Computed values

Ag2HgF5 [C2/c]
functional: DFT-r2SCAN
energy above hull: 29 meV/atom
cohesive energy: 2.69 eV/atom
states at Fermi level: 0.11 per eV per atom
unenhanced Sommerfeld coefficient: 2.08 mJ/(mol K²)
density: 7.05 g/cm³
formation energy with spin-orbit coupling: -1.364 eV/atom

NiCo₃Cr [P1̄]
functional: DFT-r2SCAN
energy above hull: 168 meV/atom
cohesive energy: 4.31 eV/atom
states at Fermi level: 0.84 per eV per atom
unenhanced Sommerfeld coefficient: 9.90 mJ/(mol K²)
density: 8.66 g/cm³

magnesium orthosilicate (Mg2SiO4) [Pnma]
functional: a learned potential, quasi-harmonic to first order, at constant pressure, without any electrons' part, on a structure that the potential relaxed and DFT didn't
heat capacity at constant pressure at 300 K by a learned potential: 117.6 J/(mol K)
expt.: heat capacity = 119.1 J/(mol K) (forsterite, 300 K)

rhombohedral neodymium oxyfluoride (NdOF)
functional: DFT-r2SCAN
isochoric heat capacity (50 K): 10.2 J/(mol K)
isochoric heat capacity (100 K): 29.7 J/(mol K)
isochoric heat capacity (200 K): 53.7 J/(mol K)
isochoric heat capacity (298 K): 63.6 J/(mol K)
isochoric heat capacity (600 K): 71.7 J/(mol K)
isochoric heat capacity (1000 K): 73.8 J/(mol K)